DFT results

GdZn2 in Imma, orthorhombic / r2SCAN / E_hull 0.0 meV per atom / cohesion energy 2.73 eV/atom / DOS at the Fermi level 0.70 per eV per atom / bare linear specific-heat coefficient γb 4.98 mJ/(mol K²) / ρ 7.93 g/cm³
Y2Rh3Ge in R-3m / PBEsol+DMFT / electronic specific heat coefficient 7.938 mJ/(mol K²)
CuAuGa2Te4 in I-42m, tetragonal / r2SCAN+rVV10 / E_hull 35 meV per atom / cohesion energy 3.26 eV/atom / DOS at the Fermi level 0.013 per eV per atom / bare linear specific-heat coefficient γb 0.24 mJ/(mol K²) / ρ 6.70 g/cm³ / formation enthalpy with spin-orbit coupling -0.248 eV/atom
CuAlTeSe in Cc / r2SCAN+rVV10, quasi-harmonic to first order, at constant pressure, with the electrons' part, if any / r2SCAN-calculated heat capacity Cp at 300 K 93.6 J/(mol K)